First-principles data

tetragonal BiOCl (P4/nmm) by optB86b-vdW => volume of the conventional unit cell 112.7 Å³, number of formula units Z 2
tetragonal SnSi2Ge3 (I-4m2, No. 119) by GGA-PBE => volume of the conventional unit cell (12 atoms) 292.1 Å³
monoclinic Ba8ZnCd3 (C2/m, No. 12) by PET-MAD-S 1.6 (machine-learned potential) => volume of the conventional unit cell 1095 Å³, number of formula units Z 2
monoclinic NbTa2Ge2Si4 (C2, No. 5) by GGA-PBE => volume of the conventional unit cell 274.9 Å³, number of formula units Z 2
monoclinic TaTi3Si4 (Pm, No. 6) by PET-MAD-S 1.6 (machine-learned potential) => volume of the conventional unit cell (Z = 1) 118.3 Å³
rhombohedral Ag31Au(SO4)8Te8 (R3, No. 146) by r²SCANh => volume of the conventional unit cell (hexagonal axes, 240 atoms) 4008 Å³, volume per atom 16.70 Å³
B1 CdTe by r²SCAN+rVV10 => volume of the conventional unit cell (8 atoms) 221.4 Å³
triclinic SnGeSi2O8 (P1, No. 1) by r²SCAN => volume of the conventional unit cell 200.2 Å³, number of atoms in the cell 12
cubic Ta11NbCr4 (Pm-3m, No. 221) by PET-OMat-S (machine-learned potential) => volume of the conventional unit cell 265.9 Å³, number of formula units Z 1, volume per atom 16.62 Å³
triclinic Si3S7 (P1, No. 1) by r²SCAN+rVV10 => volume of the conventional unit cell 1923 Å³, number of atoms in the cell 80
triclinic Sr2MnGe3(PO4)6 (P1, No. 1) by r²SCANh => volume of the conventional unit cell 431.3 Å³, number of atoms in the cell 36, volume per atom 11.98 Å³
Ti (Fm-3m) by MACE-MPA-0 (machine-learned potential) => volume of the conventional unit cell 69.56 Å³, number of atoms in the cell 4